Simulation summary

DFT (r2SCAN) run on tetragonal Y2Cu4AlGe3 (yttrium copper aluminum germanide) (space group P-4m2) finished: lightness (L*) = 76, a* = -2, b* value = 0.00, CIELAB chroma C* = 2
r2SCAN+rVV10 run on K2AgCl3F (space group Immm) finished: lightness (L*) = 38, a* = 20, b* value = 26, CIELAB chroma C* = 33